First-principles data

Compound	Space group	Functional	Maximum on-site magnetic moment [μB]	Saturation magnetization [T]	Modulus of the electron spin polarization P(EF) [%]	Energy of the lowest non-ferromagnetic order relative to the ferromagnetic state [meV per magnetic atom]
cubic Cr3Zn3C	No. 227	DFT (r2SCAN)	2.31	0.00	0.00	-120